First-principles data

r2SCAN meta-GGA gives Ag$_2$SbBS$_4$ (space group Pmn2$_1$) a cell volume V (Z = 2) of 327.7 Å³.
r2SCAN+D4 predicts that As$_2$Te (space group P$\bar{3}$m1) has a unit-cell volume of 225.8 Å³, a number of atoms in the cell of 9 and a volume per atom of 25.09 Å³.
r2SCAN meta-GGA predicts that β-tellurium(VI) oxide has a cell volume (hexagonal axes) of 275.0 Å³, a number of atoms in the cell of 24 and a volume per atom of 11.46 Å³.
r2SCAN meta-GGA predicts that Nb2IrZn3 (space group P63/mmc) has a conventional cell volume of 179.3 Å³, a number of formula units Z of 2 and a volume per atom of 14.94 Å³.
DFT-LDA predicts that BAl$_3$Sb$_4$ (space group P$\bar{4}$m2) has a unit cell volume (8 atoms) of 206.5 Å³ and a volume per atom of 25.81 Å³.
DFT (PBEsol) predicts that Zn$_4$TiTa (space group Pmmm) has a volume of the conventional unit cell of 88.30 Å³ and a number of formula units Z of 1.
PET-OMat-S (machine-learned potential) gives TlBiMo2O6 (space group Pmm2) a unit cell volume of 139.6 Å³ and a number of atoms in the cell of 10.
r2SCAN meta-GGA gives Pt$_6$Rh$_2$Fe (space group P4$_2$/mnm) a cell volume of 264.1 Å³ and a number of formula units Z of 2.
r2SCAN meta-GGA predicts that potassium auride (KAu) (space group Pm$\bar{3}$m) has a cell volume of 60.48 Å³ and a number of formula units Z of 1.
PBE+D4 predicts that rock-salt aluminium nitride has a cell volume V of 65.39 Å³, a number of atoms in the cell of 8 and a volume per atom of 8.174 Å³.
SevenNet-l3i5 (machine-learned potential) predicts that Zn$_4$Co$_3$Fe (space group P4/mmm) has a cell volume V (Z = 1) of 98.88 Å³ and a volume per atom of 12.36 Å³.
r2SCAN meta-GGA gives VSr$_5$Sb$_4$ (space group R3) a volume of the unit cell (hexagonal axes, 180 atoms) of 6028 Å³.
r2SCAN+rVV10 gives Tl4SnS3 (space group Cm) a volume of the unit cell of 473.0 Å³, a number of formula units Z of 2 and a volume per atom of 29.56 Å³.
r2SCAN meta-GGA gives trivanadium tetrasulfide (V$_3$S$_4$) (space group P1) a volume of the conventional unit cell of 1378 Å³ and a number of formula units Z of 11.
LAK gives TiSr$_2$N$_2$Br$_2$ (space group I4/mmm) a unit cell volume of 288.9 Å³ and a number of atoms in the cell of 14.
r2SCAN meta-GGA predicts that Hf$_{10}$Ge$_7$ (space group P$\bar{3}$1m) has a cell volume V (Z = 1) of 318.6 Å³.